{"formula": "sodium lutetium sulfide", "sg": "R3̄m", "case": "P-on-S substitution (P_S), in the growth that favours it most", "xc": "r2SCAN with HSE06 band edges", "remark": "further charges may be stable", "energy of formation for net charge +3 with the electron chemical potential at the VBM [eV]": 0.05, "energy of formation for net charge +2 with the electron chemical potential at the VBM [eV]": 0.44, "energy of formation for net charge +1 with the electron chemical potential at the VBM [eV]": 1.01, "energy of formation for net charge 0 with the electron chemical potential at the VBM [eV]": 1.48, "energy of formation for net charge -1 with the electron chemical potential at the VBM [eV]": 2.79}